| Compound | Space group | Functional | Remark | M_tot per f.u. [Bohr magnetons] |
|---|---|---|---|---|
| cadmium beryllium selenide (CdBe3Se4) | P-43m | r²SCAN | - | 0.00 |
| lithium gadolinium arsenide (Li3GdAs2) | P-3m1 | PBEsol+U | other calculations of this phase find no net moment | 7.00 |
| chromium titanium niobium oxide (CrTiNbO6) | P42nm | r²SCAN+U | - | 0.00 |
| Fe4CoMnNi2 intermetallic | P4/mmm | GGA-PBE | another spin order may be lower | 15.94 |
| Ni2Pd5Al8 | R-3m | r²SCAN | - | 0.00 |
| Heusler Co2HfSn | Fm-3m | r²SCAN | - | 2.0 |
| Zn2GeSiP4 | I-4 | r²SCAN+rVV10 | - | 0.00 |
| manganese iron fluoride (Mn3FeF10) | P21/c | PBE+U | another spin order may be lower | 19.00 |
| gadolinium nickel boride (GdNi12B6) | R-3m | r²SCAN | the magnetic order is undecided | 0.00 |
| LiNbO3 | Pnma | GGA-PBE | - | 0.00 |
| Cu3TaTe4 | P-43m | r²SCAN+D4 | - | 0.00 |
| Hf3Pt12In intermetallic | P4/mmm | r²SCAN | - | 0.00 |
| rh-In2O3 | - | r²SCANh | - | 0.00 |
| barium calcium copper phosphide (BaCaCu2P2) | P-3m1 | r²SCAN | - | 0.00 |
| yttrium indium nitride (Y2InN) | P63/mmc | r²SCAN | - | 0.00 |
| LiGeB3 | Pa-3 | r²SCAN | - | 0.00 |
| Rh4SbTe3 | Cmcm | r²SCAN | - | 0.00 |
| gadolinium ruthenium iridium boride (Gd2Ru2Ir3B4) | Fmmm | r²SCAN | - | 13.69 |
| Hf3C2Cl2 | R-3m | r²SCAN | - | 0.00 |
| copper zirconium fluoride (CuZrF6) | P-3 | r²SCAN | another spin order may be lower | 1.00 |
| CoAl5 intermetallic | P-3m1 | HSE | doubtful: the cells may be in different spin or electronic states, so their differences needn't come from the stated change; another spin order may be lower | 1.06 |
| rock-salt LuSe | Fm-3m | r²SCAN | - | 0.00 |
| RuCo4Cu4 intermetallic | I4/mmm | HSE | another spin order may be lower | 10.22 |
| vanadium sulfide (VS2) | R-3m | r²SCAN+D3(BJ) | - | 0.92 |